## ordered Hf0.25Zr0.5Ti0.25Se2 in I-42m, tetragonal
SevenNet-0+D3(BJ) (machine-learned potential) results
volume of the conventional unit cell: 544.6 Å³
number of atoms in the cell: 24

## Ag2Ga2SeSTe2 in C2
PBE0+SOC results
volume of the conventional unit cell: 430.7 Å³
number of atoms in the cell: 16

## Ba4Mo5O15 in P4/m, tetragonal
DFT (r2SCAN) results
volume of the conventional unit cell (24 atoms): 319.9 Å³

## Ni3Ag3Sn2 in Pmm2, orthorhombic
DFT (PBEsol) results
volume of the conventional unit cell: 122.1 Å³
number of atoms in the cell: 8
volume per atom: 15.26 Å³

## bismuthyl fluoride in P-43m, cubic
DFT (PBEsol) results
volume of the conventional unit cell: 180.4 Å³
number of formula units Z: 4

## HfSi2N4 in I-42d, tetragonal
MACE-MPA-0 (machine-learned potential) results
volume of the conventional unit cell: 293.5 Å³
number of formula units Z: 4
volume per atom: 10.48 Å³

## Sn2SSe in Amm2
rev-vdW-DF2 results
volume of the conventional unit cell: 204.6 Å³
number of formula units Z: 2
volume per atom: 25.58 Å³

## tin monocarbide in P42/mnm, tetragonal
hybrid DFT (HSE06) results
volume of the conventional unit cell: 133.2 Å³
number of formula units Z: 4

## Sc4ZrN4 in R-3m, rhombohedral
DFT (r2SCAN) results
volume of the conventional unit cell (hexagonal axes, 27 atoms): 352.9 Å³

## SnC2O6 in C2, monoclinic
DFT (PBEsol) results
volume of the conventional unit cell (18 atoms): 177.9 Å³
volume per atom: 9.885 Å³

## 3C-SiC in F-43m
MEAM (force field) results
volume of the conventional unit cell: 82.85 Å³
number of formula units Z: 4
volume per atom: 10.36 Å³

## Fe3TiO6 in Pna21
r2SCAN+U results
volume of the conventional unit cell: 442.0 Å³
number of atoms in the cell: 40

## Be8Hf3Zr in Fmmm, orthorhombic
DFT (r2SCAN) results
volume of the conventional unit cell: 633.7 Å³
number of formula units Z: 4
volume per atom: 13.20 Å³

## AgInTe2 in I-42d
N12-SX results
volume of the conventional unit cell: 546.4 Å³
number of atoms in the cell: 16
volume per atom: 34.15 Å³

## Er2(SO4)3 in Pbcn
DFT (r2SCAN) results
volume of the conventional unit cell (Z = 4): 1078 Å³
volume per atom: 15.85 Å³

## alpha-tricadmium diarsenide in I41/acd, tetragonal
r2SCAN0 results
volume of the conventional unit cell (160 atoms): 4106 Å³